First-principles data

Calculations on the (010) surface of Rb2NaMnO4 (P21/m) (ending in O over Rb2NaMnO2) with r²SCAN+U yield a height of occupied surface states above the valence-band maximum (VBM) of 0.41 eV and an average surface stress (f<sub>xx</sub> + f<sub>yy</sub>)/2 (positive in tension) of -0.1 N/m. Calculations on the (10-10) surface of trigonal KNaTeO3·3H2O (P31c, #159) (terminated by 2 O, with H beneath) with r2SCAN yield a height of occupied surface states above the valence-band maximum (VBM) of 0.13 eV and an average surface stress (f<sub>xx</sub> + f<sub>yy</sub>)/2 (positive in tension) of 0.4 N/m.